Co₅Fe₂Ga (P4/mmm, No. 123) by PBEsol → cell volume V 87.68 Å³, number of formula units Z 1, volume per atom 10.96 Å³
anatase hafnia by PET-OMAD-S+D3(BJ) (machine-learned potential) → cell volume V (12 atoms) 163.7 Å³
Ge₂Ni₂PdTi (P4mm, No. 99) by r2SCAN → cell volume V 83.27 Å³, number of formula units Z 1
LaNaO₆Zr₂ (Imm2, No. 44) by MACE-MPA-0+D3(BJ) (machine-learned potential) → cell volume V 272.9 Å³, number of atoms in the cell 20, volume per atom 13.65 Å³